We ran HSE06 on Na2SO3 (space group P-3) and found that its computed band gap is 6.44 eV.